First-principles data

Compound	Symmetry	Method	Result
TiVSiC	P-3m1	r2SCAN	volume of the conventional unit cell (Z = 2) 96.00 Å³
Sr3SiO5	I4/mcm	r2SCAN	volume of the unit cell (Z = 4) 510.1 Å³
La3Bi2S	P-3m1	r2SCAN+rVV10	conventional cell volume 194.2 Å³; number of formula units Z 1; volume per atom 32.37 Å³
HgB3O5	P-1	r2SCAN	conventional cell volume (Z = 2) 223.0 Å³
LaNbAl4	F-43m	rSCAN	cell volume V (Z = 4) 459.7 Å³; volume per atom 19.16 Å³
Co3Cu8	C2/m	SevenNet-l3i5 (machine-learned potential)	unit cell volume (22 atoms) 254.5 Å³
Ag2S	Fm-3m	MS2	unit-cell volume (Z = 4) 233.5 Å³; volume per atom 19.46 Å³
V8Cr3W	C2/m	PBEsol	cell volume 304.5 Å³; number of atoms in the cell 24